Calculated properties

MS-B86bl predicts that Ba2IrZnO6 [Fm-3m] (at 12 GPa) (remark: not the ground state) has an electronic DOS in a window of about ±0.2 eV centered on the Fermi energy of 0.205 states/eV per atom, a spin polarization near EF of 64.91 % and a highest spin magnetic moment among all atomic sites of 1.456 Bohr magnetons.